{"compound": "Ba5Pd2Ag", "space_group": "I4/mcm", "method": "DFT-r2SCAN", "unit cell volume (32 atoms) [Å³]": 1201}
{"compound": "Lu2ZnSb", "space_group": "Amm2", "method": "DFT-PBEsol", "unit cell volume [Å³]": 182.8, "number of formula units Z": 2}
{"compound": "cubic AgCuCoSn", "space_group": "No. 216", "method": "WC", "unit cell volume [Å³]": 237.7, "number of atoms in the cell": 16}
{"compound": "AgInTiS3", "space_group": "Cmcm", "method": "DFT-PBEsol", "unit cell volume (Z = 4) [Å³]": 499.8}
{"compound": "monoclinic MgHg2ZnTe4", "space_group": "No. 8", "method": "DFT-PBEsol", "cell volume [Å³]": 522.2, "number of atoms in the cell": 16, "volume per atom [Å³]": 32.64}
{"compound": "tetragonal TiW2C", "space_group": "No. 129", "method": "DFT-PBEsol", "unit-cell volume [Å³]": 105.4, "number of formula units Z": 2, "volume per atom [Å³]": 13.18}
{"compound": "tetragonal Sn2GeSi", "space_group": "No. 122", "method": "DFT-r2SCAN", "conventional cell volume [Å³]": 447.2, "number of formula units Z": 4}
{"compound": "orthorhombic HfNbPt2Si2", "space_group": "No. 31", "method": "PET-MAD-S 1.6 (machine-learned potential)", "unit cell volume [Å³]": 186.7, "number of formula units Z": 2}
{"compound": "full-Heusler TiNi2In", "method": "DFT-PBEsol", "cell volume (16 atoms) [Å³]": 219.9, "volume per atom [Å³]": 13.75}
{"compound": "tetragonal TiVC", "space_group": "No. 109", "method": "PET-OMat-S (machine-learned potential)", "cell volume (Z = 8) [Å³]": 290.4}
{"compound": "orthorhombic RbKFeCl5", "space_group": "No. 47", "method": "r2SCAN+U", "unit cell volume [Å³]": 239.1, "number of formula units Z": 1}
{"compound": "rhombohedral MgHf(BO3)2", "space_group": "No. 148", "method": "r2SCAN+rVV10", "unit cell volume (hexagonal axes) [Å³]": 291.3, "number of formula units Z": 3, "volume per atom [Å³]": 9.710}
{"compound": "tetragonal Ti5TaAu2", "space_group": "No. 115", "method": "DFT-r2SCAN", "unit cell volume (Z = 1) [Å³]": 132.8, "volume per atom [Å³]": 16.61}
{"compound": "MnZrSe3", "space_group": "P-31m", "method": "r2SCAN+rVV10", "unit cell volume [Å³]": 229.3, "number of formula units Z": 2}
{"compound": "Te4O9", "space_group": "R-3", "method": "r2SCAN+rVV10", "unit-cell volume (hexagonal axes) [Å³]": 1090, "number of formula units Z": 6, "volume per atom [Å³]": 13.97}
{"compound": "orthorhombic Au2ZnIn", "space_group": "No. 59", "method": "DFT-r2SCAN", "volume of the unit cell (Z = 2) [Å³]": 158.6}
{"compound": "CaMn2Zn3", "space_group": "P6/mmm", "method": "DFT-PBE", "unit cell volume [Å³]": 322.0, "number of atoms in the cell": 18}
{"compound": "rhombohedral barium hexafluoroplumbate", "space_group": "No. 148", "method": "TPSS", "unit cell volume (hexagonal axes) [Å³]": 376.3, "number of atoms in the cell": 24}
{"compound": "CsCo2PdCl8", "space_group": "R-3", "method": "r2SCAN+U+rVV10", "unit cell volume (hexagonal axes, Z = 3) [Å³]": 904.0}
{"compound": "hexagonal TiPt3SiGe", "space_group": "No. 187", "method": "DFT-r2SCAN", "conventional cell volume [Å³]": 90.28, "number of atoms in the cell": 6}
{"compound": "Zr4IrRhCo2", "space_group": "Amm2", "method": "DFT-r2SCAN", "unit cell volume [Å³]": 276.7, "number of atoms in the cell": 16}
{"compound": "tetragonal AgCo3IrAl3", "space_group": "No. 99", "method": "SevenNet-l3i5 (machine-learned potential)", "cell volume [Å³]": 109.9, "number of formula units Z": 1}
{"compound": "tetragonal Hf3Ge2", "space_group": "No. 127", "method": "BLYP", "volume of the unit cell (10 atoms) [Å³]": 197.7}
{"compound": "orthorhombic Sr2CaN", "space_group": "No. 71", "method": "r2SCAN+rVV10", "cell volume V [Å³]": 257.8, "number of formula units Z": 2}